Computed values

monoclinic Ni3 Pt1 [C2/m] was studied in r2SCAN meta-GGA, where its elastic stiffness C46 equals 29.7 GPa.
monoclinic As1 La4 Se2 Si1 [P2/m] was studied in r2SCAN+rVV10, where its elastic stiffness C46 equals 20.6 GPa.
tetragonal As4 Ca2 Co1 Ni3 [P-4m2] was studied in r2SCAN meta-GGA, where its elastic stiffness C11 equals 164 GPa, its elastic stiffness C12 equals 67.2 GPa, its elastic stiffness C13 equals 81.8 GPa, its elastic stiffness C33 equals 175 GPa, its elastic stiffness C44 equals 54.5 GPa and its elastic stiffness C66 equals 41.7 GPa.
Fe2O3 [Pna21] was studied in r2SCAN+U, where its elastic stiffness C11 equals 305 GPa, its elastic stiffness C12 equals 141 GPa, its elastic stiffness C13 equals 140 GPa, its elastic stiffness C22 equals 257 GPa, its elastic stiffness C23 equals 143 GPa and its elastic stiffness C33 equals 264 GPa.
monoclinic Ca2 In1 O6 Rh1 [P21/c] was studied in r2SCAN meta-GGA, where its elastic stiffness C46 equals 3.0 GPa.
Within r2SCAN+rVV10, triclinic C36H34O2 [P-1] is found to have an elastic stiffness C24 of -12.4 GPa, an elastic stiffness C25 of -1.3 GPa, an elastic stiffness C26 of 0.7 GPa, an elastic stiffness C34 of -13.3 GPa, an elastic stiffness C35 of 1.0 GPa and an elastic stiffness C36 of 0.9 GPa.
hexagonal Au1 Cu2 Mg3 Y3 [P-62m] was studied in r2SCAN meta-GGA, where its elastic stiffness C11 equals 89.8 GPa, its elastic stiffness C12 equals 50.8 GPa, its elastic stiffness C13 equals 59.4 GPa, its elastic stiffness C33 equals 82.3 GPa and its elastic stiffness C44 equals 37.3 GPa.
Within r2SCAN+rVV10, orthorhombic C8H12FeN2O4S [Pmc21] is found to have an elastic stiffness C44 of 19.1 GPa, an elastic stiffness C55 of 5.5 GPa and an elastic stiffness C66 of 3.1 GPa.
Within r2SCAN meta-GGA, tetragonal Ga1 Ru2 Ti1 [P4/mmm] is found to have an elastic stiffness C11 of 353 GPa, an elastic stiffness C12 of 182 GPa, an elastic stiffness C13 of 156 GPa, an elastic stiffness C33 of 381 GPa, an elastic stiffness C44 of 102 GPa and an elastic stiffness C66 of 112 GPa.
orthorhombic Fe1 Ge2 Mn3 [Ibam] was studied in r2SCAN meta-GGA, where its elastic stiffness C11 equals 194 GPa, its elastic stiffness C12 equals 53.8 GPa, its elastic stiffness C13 equals 18.8 GPa, its elastic stiffness C22 equals 201 GPa, its elastic stiffness C23 equals 57.0 GPa and its elastic stiffness C33 equals 193 GPa.
Within r2SCAN+rVV10, tetragonal Bi1 Ca1 La2 N1 [P4/mmm] is found to have an elastic stiffness C11 of 139 GPa, an elastic stiffness C12 of 38.7 GPa, an elastic stiffness C13 of 43.0 GPa, an elastic stiffness C33 of 113 GPa, an elastic stiffness C44 of 44.8 GPa and an elastic stiffness C66 of 25.6 GPa.
Within r2SCAN+rVV10, monoclinic Ba1 Ca1 S4 Sr2 [P2/m] is found to have an elastic stiffness C44 of 43.1 GPa, an elastic stiffness C55 of 43.2 GPa, an elastic stiffness C66 of 33.4 GPa, an elastic stiffness C15 of -12.1 GPa, an elastic stiffness C25 of 12.2 GPa and an elastic stiffness C35 of -0.1 GPa.